bct Sn (I4/mmm) was studied in PET-OMat-S (machine-learned potential), where its unit cell volume (2 atoms) equals 55.55 Å³.
Within DFT (r2SCAN), ZrCu3Al2 (P6/mmm) is found to have a unit cell volume of 87.90 Å³ and a number of atoms in the cell of 6.
tetragonal RbKH2Cl4 (I422, #97) was studied in PBEsol+D3(BJ), where its unit cell volume equals 360.1 Å³, its number of atoms in the cell equals 16 and its volume per atom equals 22.51 Å³.
Within hybrid DFT (HSE06), tetragonal Lu2Zr2Ag (I4/mmm, #139) is found to have a unit cell volume of 242.6 Å³ and a number of formula units Z of 2.
tetragonal NH6AsO4 (I-42d, #122) was studied in DFT (r2SCAN), where its unit cell volume equals 440.2 Å³, its number of atoms in the cell equals 48 and its volume per atom equals 9.170 Å³.
orthorhombic Pd6Pt2Se (Cmmm, #65) was studied in DFT (PBE), where its unit cell volume (Z = 2) equals 290.3 Å³.
Within r2SCAN+rVV10, NiSnS (Pca21) is found to have a unit cell volume (12 atoms) of 201.8 Å³.
Within DFT (PBEsol), triclinic CsVS3 (P-1, #2) is found to have a unit cell volume (Z = 2) of 269.4 Å³ and a volume per atom of 26.94 Å³.
Within DFT (r2SCAN), rhombohedral Zn3B7O13F (R3c, #161) is found to have a unit cell volume (hexagonal axes, Z = 6) of 1310 Å³.
fluorite CaF2 was studied in DFT-LDA, where its unit cell volume equals 150.4 Å³ and its number of formula units Z equals 4.
tetragonal ordered MgSe0.2Te0.8 (I-4m2, #119) was studied in MACE-MPA-0 (machine-learned potential), where its unit cell volume (20 atoms) equals 653.1 Å³.
Within hybrid DFT (HSE06), trigonal KRbTeSe (P3m1, #156) is found to have a unit cell volume of 165.7 Å³ and a number of formula units Z of 1.
orthorhombic S (Cmcm, #63) was studied in PET-OMat-S+D3(BJ) (machine-learned potential) (remark: doubtful: it relaxed to a cell whose proportions differ from the given one's by over 8%), where its unit cell volume equals 180.6 Å³ and its number of atoms in the cell equals 8.
BaSrSnO4 (Cmc21) was studied in GAM, where its unit cell volume equals 461.0 Å³ and its number of atoms in the cell equals 28.
Pb5STe2Se2 (Imm2) was studied in DFT (r2SCAN), where its unit cell volume equals 621.9 Å³, its number of formula units Z equals 2 and its volume per atom equals 31.09 Å³.
orthorhombic MoAg (Cmmm, #65) was studied in EAM (force field) (remark: doubtful: it relaxed to a cell whose proportions differ from the given one's by over 8%), where its unit cell volume equals 69.34 Å³ and its number of formula units Z equals 2.
Within DFT (PBEsol), orthorhombic Ti5Cu6Al (Immm, #71) is found to have a unit cell volume (Z = 2) of 330.3 Å³.
rhombohedral In4GaN4Sb (R3m, #160) was studied in DFT (PBEsol), where its unit cell volume (hexagonal axes, 30 atoms) equals 520.5 Å³.
Within DFT (PBEsol), trigonal KInO2 (P-3m1, #164) is found to have a unit cell volume (Z = 1) of 58.53 Å³ and a volume per atom of 14.63 Å³.
Zn2Cd2SeTe3 (R3m) was studied in MACE-MPA-0 (machine-learned potential), where its unit cell volume (hexagonal axes, 24 atoms) equals 756.9 Å³.
Within PET-MAD-S 1.6 (machine-learned potential), orthorhombic IrRh (Pmmn, #59) is found to have a unit cell volume of 55.99 Å³ and a number of formula units Z of 2.
Within optB88-vdW, Ge2Ga2Te5 (P-3m1) is found to have a unit cell volume of 254.9 Å³, a number of atoms in the cell of 9 and a volume per atom of 28.32 Å³.
K3CePa3Se8 (R-3m) was studied in r2SCAN+rVV10, where its unit cell volume (hexagonal axes) equals 1415 Å³ and its number of formula units Z equals 3.
MnFe3CoNi (Amm2) was studied in DFT (PBEsol), where its unit cell volume equals 130.1 Å³ and its number of atoms in the cell equals 12.